Calculated properties

compound, symmetry, theory, result
Ta2CrSi6, C222, GGA-PBEsol, unit cell volume 243.1 Å³; number of formula units Z 2
Ti4N4SO, "Cm, no. 8", SevenNet-0 (machine-learned potential), cell volume 344.2 Å³; number of formula units Z 2
ordered Cs0.5Na0.5Cl, "Cmcm, no. 63", PET-OMat-S (machine-learned potential), unit cell volume 518.3 Å³; number of atoms in the cell 16
La5LiS8, "I-4, no. 82", mBEEF, conventional cell volume 668.3 Å³; number of atoms in the cell 28